Computed values

Q: What does DFT-PBE give for TiVF6 (#163)?
A: The theoretical least direct gap is 0.24 eV.